## trigonal intermetallic Ti2Fe4Ga3 in #164
DFT (r2SCAN) results
remark: metallic, and in good metals electrons carry most of the heat
B/G: 2.14
v_l: 5.20 km s⁻¹
shear sound velocity: 2.79 km s⁻¹
mean sound velocity v_m: 3.11 km s⁻¹
Debye characteristic temperature: 393 K
lower limit of lattice thermal conductivity: 1.1 W m⁻¹ K⁻¹

## SrPd6Si4 in P-6m2
DFT (r2SCAN) results
remark: metallic, and in good metals electrons carry most of the heat
B/G: 3.23
v_l: 5.19 km s⁻¹
shear sound velocity: 2.43 km s⁻¹
mean sound velocity v_m: 2.74 km s⁻¹
Debye characteristic temperature: 325 K
lower limit of lattice thermal conductivity: 0.89 W m⁻¹ K⁻¹

## orthorhombic Ba3SrSb2 (barium strontium antimonide) in #71
r²SCAN+rVV10 results
remark: metallic, and in good metals electrons carry most of the heat
B/G: 1.75
v_l: 3.14 km s⁻¹
shear sound velocity: 1.79 km s⁻¹
mean sound velocity v_m: 1.99 km s⁻¹
Debye characteristic temperature: 171 K
lower limit of lattice thermal conductivity: 0.31 W m⁻¹ K⁻¹

## rhombohedral Cu3ZnSi (copper zinc silicide) in #166
DFT (r2SCAN) results
remark: metallic, and in good metals electrons carry most of the heat
B/G: 2.06
v_l: 5.20 km s⁻¹
shear sound velocity: 2.82 km s⁻¹
mean sound velocity v_m: 3.15 km s⁻¹
Debye characteristic temperature: 396 K
lower limit of lattice thermal conductivity: 1.1 W m⁻¹ K⁻¹

## monoclinic intermetallic Ca2GaSn2 in #12
DFT (r2SCAN) results
remark: metallic, and in good metals electrons carry most of the heat
B/G: 2.68
v_l: 3.72 km s⁻¹
shear sound velocity: 1.86 km s⁻¹
mean sound velocity v_m: 2.08 km s⁻¹
Debye characteristic temperature: 207 K
lower limit of lattice thermal conductivity: 0.46 W m⁻¹ K⁻¹

## La5MgZn6 in Immm
DFT (r2SCAN) results
remark: metallic, and in good metals electrons carry most of the heat
B/G: 2.04
v_l: 3.47 km s⁻¹
shear sound velocity: 1.89 km s⁻¹
mean sound velocity v_m: 2.10 km s⁻¹
Debye characteristic temperature: 214 K
lower limit of lattice thermal conductivity: 0.47 W m⁻¹ K⁻¹

## W5Mo4 in I4/mmm
DFT (r2SCAN) results
remark: metallic, and in good metals electrons carry most of the heat
B/G: 2.05
v_l: 5.70 km s⁻¹
shear sound velocity: 3.10 km s⁻¹
mean sound velocity v_m: 3.46 km s⁻¹
Debye characteristic temperature: 410 K
lower limit of lattice thermal conductivity: 1.1 W m⁻¹ K⁻¹

## orthorhombic La2Pd3Ge5 (lanthanum palladium germanide) in #72
DFT (r2SCAN) results
remark: metallic, and in good metals electrons carry most of the heat
B/G: 2.21
v_l: 4.57 km s⁻¹
shear sound velocity: 2.43 km s⁻¹
mean sound velocity v_m: 2.71 km s⁻¹
Debye characteristic temperature: 299 K
lower limit of lattice thermal conductivity: 0.72 W m⁻¹ K⁻¹

## HoCuIn in P-62m
DFT (r2SCAN) results
remark: metallic, and in good metals electrons carry most of the heat
B/G: 1.91
v_l: 3.97 km s⁻¹
shear sound velocity: 2.21 km s⁻¹
mean sound velocity v_m: 2.46 km s⁻¹
Debye characteristic temperature: 267 K
lower limit of lattice thermal conductivity: 0.62 W m⁻¹ K⁻¹

## trigonal BaTaSbO6 in #163
DFT (r2SCAN) results
B/G: 2.35
v_l: 4.86 km s⁻¹
shear sound velocity: 2.53 km s⁻¹
mean sound velocity v_m: 2.83 km s⁻¹
Debye characteristic temperature: 336 K
lower limit of lattice thermal conductivity: 0.88 W m⁻¹ K⁻¹

## monoclinic intermetallic La8PtIn2 in #12
DFT (r2SCAN) results
remark: metallic, and in good metals electrons carry most of the heat
B/G: 2.74
v_l: 2.96 km s⁻¹
shear sound velocity: 1.47 km s⁻¹
mean sound velocity v_m: 1.65 km s⁻¹
Debye characteristic temperature: 154 K
lower limit of lattice thermal conductivity: 0.33 W m⁻¹ K⁻¹

## trigonal intermetallic Hf2NiCu3Ga2 in #156
DFT (r2SCAN) results
remark: metallic, and in good metals electrons carry most of the heat
B/G: 2.09
v_l: 4.89 km s⁻¹
shear sound velocity: 2.64 km s⁻¹
mean sound velocity v_m: 2.95 km s⁻¹
Debye characteristic temperature: 359 K
lower limit of lattice thermal conductivity: 0.94 W m⁻¹ K⁻¹

## InZrTaO6 in P-31c
DFT (r2SCAN) results
B/G: 2.16
v_l: 6.30 km s⁻¹
shear sound velocity: 3.37 km s⁻¹
mean sound velocity v_m: 3.77 km s⁻¹
Debye characteristic temperature: 484 K
lower limit of lattice thermal conductivity: 1.4 W m⁻¹ K⁻¹

## monoclinic UB2O6 in #15
r²SCAN+rVV10 results
B/G: 1.50
v_l: 4.42 km s⁻¹
shear sound velocity: 2.63 km s⁻¹
mean sound velocity v_m: 2.91 km s⁻¹
Debye characteristic temperature: 373 K
lower limit of lattice thermal conductivity: 1.0 W m⁻¹ K⁻¹

## tetragonal intermetallic LaYAu in #129
DFT (r2SCAN) results
remark: metallic, and in good metals electrons carry most of the heat
B/G: 3.39
v_l: 3.16 km s⁻¹
shear sound velocity: 1.46 km s⁻¹
mean sound velocity v_m: 1.64 km s⁻¹
Debye characteristic temperature: 158 K
lower limit of lattice thermal conductivity: 0.35 W m⁻¹ K⁻¹

## ScRuPdAl in F-43m
DFT (r2SCAN) results
remark: metallic, and in good metals electrons carry most of the heat
B/G: 2.00
v_l: 6.02 km s⁻¹
shear sound velocity: 3.30 km s⁻¹
mean sound velocity v_m: 3.68 km s⁻¹
Debye characteristic temperature: 443 K
lower limit of lattice thermal conductivity: 1.1 W m⁻¹ K⁻¹

## LuPdGa in Pnma
DFT (r2SCAN) results
remark: metallic, and in good metals electrons carry most of the heat
B/G: 3.53
v_l: 3.85 km s⁻¹
shear sound velocity: 1.75 km s⁻¹
mean sound velocity v_m: 1.97 km s⁻¹
Debye characteristic temperature: 221 K
lower limit of lattice thermal conductivity: 0.58 W m⁻¹ K⁻¹

## tetragonal intermetallic Ba2InSn7 in #115
DFT (r2SCAN) results
remark: metallic, and in good metals electrons carry most of the heat
B/G: 4.70
v_l: 2.88 km s⁻¹
shear sound velocity: 1.17 km s⁻¹
mean sound velocity v_m: 1.33 km s⁻¹
Debye characteristic temperature: 124 K
lower limit of lattice thermal conductivity: 0.29 W m⁻¹ K⁻¹

## hexagonal LiSrPO4 in #169
DFT (r2SCAN) results
B/G: 1.75
v_l: 6.09 km s⁻¹
shear sound velocity: 3.47 km s⁻¹
mean sound velocity v_m: 3.86 km s⁻¹
Debye characteristic temperature: 493 K
lower limit of lattice thermal conductivity: 1.3 W m⁻¹ K⁻¹

## Sc4PS3 in I4/mmm
DFT (r2SCAN) results
remark: metallic, and in good metals electrons carry most of the heat
B/G: 1.58
v_l: 7.36 km s⁻¹
shear sound velocity: 4.31 km s⁻¹
mean sound velocity v_m: 4.78 km s⁻¹
Debye characteristic temperature: 543 K
lower limit of lattice thermal conductivity: 1.3 W m⁻¹ K⁻¹

## orthorhombic Sc3Mn2IrGe3 (scandium manganese iridium germanide) in #38
DFT (r2SCAN) results
remark: metallic, and in good metals electrons carry most of the heat
B/G: 1.54
v_l: 5.41 km s⁻¹
shear sound velocity: 3.19 km s⁻¹
mean sound velocity v_m: 3.54 km s⁻¹
Debye characteristic temperature: 409 K
lower limit of lattice thermal conductivity: 0.99 W m⁻¹ K⁻¹

## Lu2MoO6 in C2/c
DFT (r2SCAN) results
B/G: 2.39
v_l: 5.12 km s⁻¹
shear sound velocity: 2.65 km s⁻¹
mean sound velocity v_m: 2.97 km s⁻¹
Debye characteristic temperature: 384 K
lower limit of lattice thermal conductivity: 1.1 W m⁻¹ K⁻¹

## orthorhombic La4AgAuN (lanthanum silver gold nitride) in #63
DFT (r2SCAN) results
remark: metallic, and in good metals electrons carry most of the heat
B/G: 3.25
v_l: 3.46 km s⁻¹
shear sound velocity: 1.61 km s⁻¹
mean sound velocity v_m: 1.82 km s⁻¹
Debye characteristic temperature: 179 K
lower limit of lattice thermal conductivity: 0.41 W m⁻¹ K⁻¹

## cubic intermetallic RhPdCuZn in #216
DFT (r2SCAN) results
remark: metallic, and in good metals electrons carry most of the heat
B/G: 3.41
v_l: 4.93 km s⁻¹
shear sound velocity: 2.26 km s⁻¹
mean sound velocity v_m: 2.55 km s⁻¹
Debye characteristic temperature: 321 K
lower limit of lattice thermal conductivity: 0.94 W m⁻¹ K⁻¹

## hexagonal intermetallic DyAuSn in #186
DFT (r2SCAN) results
remark: metallic, and in good metals electrons carry most of the heat
B/G: 1.83
v_l: 3.65 km s⁻¹
shear sound velocity: 2.05 km s⁻¹
mean sound velocity v_m: 2.28 km s⁻¹
Debye characteristic temperature: 238 K
lower limit of lattice thermal conductivity: 0.53 W m⁻¹ K⁻¹

## orthorhombic intermetallic Ta6CrMn5 in #65
DFT (r2SCAN) results
remark: metallic, and in good metals electrons carry most of the heat
B/G: 2.11
v_l: 5.41 km s⁻¹
shear sound velocity: 2.92 km s⁻¹
mean sound velocity v_m: 3.25 km s⁻¹
Debye characteristic temperature: 400 K
lower limit of lattice thermal conductivity: 1.1 W m⁻¹ K⁻¹

## tetragonal intermetallic UMn4Al8 in #139
DFT (r2SCAN) results
remark: metallic, and in good metals electrons carry most of the heat
B/G: 1.24
v_l: 6.15 km s⁻¹
shear sound velocity: 3.83 km s⁻¹
mean sound velocity v_m: 4.22 km s⁻¹
Debye characteristic temperature: 503 K
lower limit of lattice thermal conductivity: 1.2 W m⁻¹ K⁻¹

## monoclinic Y6CoS5 (yttrium cobalt sulfide) in #12
DFT (r2SCAN) results
remark: metallic, and in good metals electrons carry most of the heat
B/G: 1.52
v_l: 5.64 km s⁻¹
shear sound velocity: 3.34 km s⁻¹
mean sound velocity v_m: 3.70 km s⁻¹
Debye characteristic temperature: 395 K
lower limit of lattice thermal conductivity: 0.88 W m⁻¹ K⁻¹

## HfZn22 in Fd-3m
DFT (r2SCAN) results
remark: metallic, and in good metals electrons carry most of the heat
B/G: 1.85
v_l: 4.58 km s⁻¹
shear sound velocity: 2.57 km s⁻¹
mean sound velocity v_m: 2.86 km s⁻¹
Debye characteristic temperature: 348 K
lower limit of lattice thermal conductivity: 0.91 W m⁻¹ K⁻¹

## Hf3TiSn2C2 in P3m1
DFT (r2SCAN) results
remark: metallic, and in good metals electrons carry most of the heat
B/G: 1.55
v_l: 5.07 km s⁻¹
shear sound velocity: 2.99 km s⁻¹
mean sound velocity v_m: 3.31 km s⁻¹
Debye characteristic temperature: 385 K
lower limit of lattice thermal conductivity: 0.94 W m⁻¹ K⁻¹

## orthorhombic intermetallic Sr3In4Bi4 in #71
r²SCAN+rVV10 results
remark: metallic, and in good metals electrons carry most of the heat
B/G: 3.62
v_l: 2.67 km s⁻¹
shear sound velocity: 1.20 km s⁻¹
mean sound velocity v_m: 1.35 km s⁻¹
Debye characteristic temperature: 126 K
lower limit of lattice thermal conductivity: 0.27 W m⁻¹ K⁻¹

## orthorhombic SrBr2·H2O in #62
DFT (r2SCAN) results
B/G: 2.13
v_l: 3.50 km s⁻¹
shear sound velocity: 1.88 km s⁻¹
mean sound velocity v_m: 2.10 km s⁻¹
Debye characteristic temperature: 234 K
lower limit of lattice thermal conductivity: 0.57 W m⁻¹ K⁻¹